Computed values

We ran r²SCAN, harmonic on monoclinic TlV$_{5}$Se$_{8}$ (Cm) and found that its RMS displacement of Tl along one axis at 298 K (r2SCAN) is 0.2352 Å.
When monoclinic Na$_{2}$HfS$_{3}$ (C2/m) is calculated with r2SCAN meta-GGA, the valence-band separation E$_{v1}$ − E$_{v2}$ is 0.00 eV.
We ran r2SCAN meta-GGA on monoclinic Sr$_{2}$Pt$_{2}$Zn (C2/c) and found that its product of resistivity and electron mean free path along the least favourable axis is 40.7 ×10⁻¹⁶ Ω m².
We ran r2SCAN meta-GGA on LaZnSbO (P4/nmm) and found that its m$_{e}$* in the ab plane is 0.13 mₑ and its electron mass parallel to the c-axis is 2.1 mₑ.
We ran r²SCAN+rVV10 on monoclinic Cs$_{2}$HgBiH (P2$_{1}$/m) and found that its principal EFG component V$_{zz}$ at the Bi site is -56.6 ×10²¹ V/m², its EFG asymmetry parameter η at the Bi site is 0.89, its Bi quadrupolar coupling constant C$_{Q}$ (absolute value) is 577 MHz, its highest nuclear quadrupole resonance frequency of bismuth is 89.7 MHz, its principal EFG component V$_{zz}$ at the H site is 0.49 ×10²¹ V/m² and its EFG asymmetry parameter η at the H site is 0.09.
We ran r2SCAN meta-GGA on tetragonal La$_{2}$PdAu$_{3}$Ge$_{4}$ (P4mm) and found that its principal EFG component V$_{zz}$ at the Pd site is -0.51 ×10²¹ V/m², its EFG asymmetry parameter η at the Pd site is 0.00, its Pd quadrupolar coupling constant C$_{Q}$ (absolute value) is 8.17 MHz and its highest nuclear quadrupole resonance frequency of palladium is 2.45 MHz.
We ran DFT (PBEsol) on FeCu8 (I4/mmm) and found that its crystal density is 9.127 g/cm^3, its mean distance to the closest neighbouring atom is 2.519 Å, its lattice parameter a is 7.606 Å, its unit-cell edge length c is 3.548 Å and its mean distance between the copper site and the 12 closest atoms is 2.527 Å.
We ran HSE06 hybrid DFT on hexagonal Er$_{3}$CuSiS$_{7}$ (P6$_{3}$) (remark: 4f levels left out) and found that its theoretical bandgap is 2.82 eV.